monoclinic rubidium tetrachloroaurate (C2/c) by MACE-MPA-0 (machine-learned potential) => cell volume 780.0 Å³, number of atoms in the cell 24, volume per atom 32.50 Å³
cubic palladium diarsenide (Pa-3) by r2SCAN => cell volume 219.3 Å³, number of atoms in the cell 12, volume per atom 18.28 Å³
triclinic TiGeSi2N4O2 (P1) by MACE-MPA-0 (machine-learned potential) => cell volume (10 atoms) 134.9 Å³
monoclinic BaPb2Ag3O6 (C2/m) by r2SCAN => cell volume 390.2 Å³, number of atoms in the cell 24
hexagonal silicon carbide (P6_3/mmc) by PBEsol => cell volume 33.35 Å³, number of atoms in the cell 4
orthorhombic Ca2ZrO4 (Pbam) by r2SCAN => cell volume 185.2 Å³, number of formula units Z 2
rhombohedral HfWCSi (R3m) by LDA => cell volume (hexagonal axes, Z = 3) 164.7 Å³, volume per atom 13.72 Å³
tetragonal Ti2GeO6 (P4_2/mnm) by r2SCAN => cell volume (Z = 2) 181.1 Å³, volume per atom 10.06 Å³
AgInTe2 (I-42d) by r2SCAN => cell volume 545.0 Å³, number of atoms in the cell 16
monoclinic Ba2Ca2Sn2As3P (Cm) by MACE-MPA-0 (machine-learned potential) => cell volume 608.4 Å³, number of atoms in the cell 20, volume per atom 30.42 Å³
Ba2O (P4/nmm) by r2SCAN => cell volume 250.3 Å³, number of atoms in the cell 6
MoVS2Se2 (P-6m2) by r2SCAN+D3(BJ) => cell volume (Z = 1) 113.6 Å³
tetragonal Rb5AgO2Te (P4/mmm) by MACE-MPA-0 (machine-learned potential) => cell volume 313.3 Å³, number of atoms in the cell 9
tetragonal Mn3FeCo4 (P4/mmm) by MEAM (force field) => cell volume (8 atoms) 91.49 Å³, volume per atom 11.44 Å³
NbSe4 (P4/mcc) by r2SCAN => cell volume (10 atoms) 228.2 Å³, volume per atom 22.82 Å³
monoclinic Li4HfTe4 (P2/m) by r2SCAN => cell volume (Z = 1) 243.7 Å³
rhombohedral Sc4PtCu2Al (R-3m) by r2SCAN => cell volume (hexagonal axes) 427.4 Å³, number of atoms in the cell 24
orthorhombic VPd2Cd (Cmmm) by HSE06 => cell volume 122.5 Å³, number of atoms in the cell 8
alpha-quartz silica (P3_121) by PET-OMat-S (machine-learned potential) => cell volume (9 atoms) 119.7 Å³
A15 Ti3Ir by PBE+D3 => cell volume 121.0 Å³, number of formula units Z 2
Ba2Co3IrAs4 (C222) by PBEsol (remark: doubtful: it relaxed to a cell whose proportions differ from the given one's by over 8%) => cell volume 385.2 Å³, number of atoms in the cell 20
rhombohedral Be2Zn3Te5 (R3m) by r2SCAN => cell volume (hexagonal axes) 786.7 Å³, number of formula units Z 3
monoclinic InPb3Bi (P2_1/m) by r2SCAN+rVV10 => cell volume 301.2 Å³, number of formula units Z 2
anti-K2NiF4-type Ca4As2O by PBEsol+D4+SOC => cell volume (14 atoms) 304.8 Å³